Simulation summary

We ran r²SCAN+U on CaV₂O₄ (space group I4₁/a) and found that its calculated bandgap energy is 1.4 eV. Measurements on CaV2O4 (calcium ferrite type, Pnma) find an optical gap of 0.07 eV (polycrystal, optical conductivity).

We ran HSE06 on FrBiO₂ (space group C2/c) and found that its calculated bandgap energy is 3.4 eV.

When CrAsTe (space group P2₁3) is calculated with HSE06, the calculated bandgap energy is 1.0 eV.

When Al₂Ge₂O₇ (space group C2/c) is calculated with HSE06, the calculated bandgap energy is 5.6 eV.

When Ir₅Ru₃ (space group P4/mmm) is calculated with HSE06, the calculated bandgap energy is 0.0 eV.

When Al₂TiI₂Br₆ (space group C2/m) is calculated with HSE06, the calculated bandgap energy is 3.0 eV.

We ran r²SCAN+D3(BJ)-ATM on ScAl₃N₄ (space group R3m) and found that its calculated bandgap energy is 3.5 eV.

We ran revTPSS on RbAlSiO₄ (space group I-4) (at the lattice parameters of KAlSiO₄) and found that its calculated bandgap energy is 5.1 eV.

When Lu2Mo3O12 (space group C2/c) is calculated with HSE06, the calculated bandgap energy is 4.5 eV.

When a disordered solid solution of Pb₀.₆₃₃Hg₀.₃₆₇Te (space group Fm-3m) is calculated with HSE06, the calculated bandgap energy is 0.7 eV.

When MgCo₂Cl₆ (space group C2/m) is calculated with HSE06, the calculated bandgap energy is 4.5 eV.

When SrLaPd₂ (space group P2₁/m) is calculated with r2SCAN, the calculated bandgap energy is 0.0 eV.

When Cs₄B₂S₅ (space group Cm) is calculated with HSE06, the calculated bandgap energy is 2.8 eV.

We ran HSE06 on YbBr2 (space group Pbcn) and found that its calculated bandgap energy is 3.2 eV.

We ran HSE06 on Ag₂CdGeTe₄ (space group I-4) and found that its calculated bandgap energy is 0.8 eV.

When a disordered solid solution of Sn(O₀.₉₄₀₅S₀.₀₅₉₅)₂ (space group P4₂/mnm) is calculated with HSE06, the calculated bandgap energy is 1.7 eV.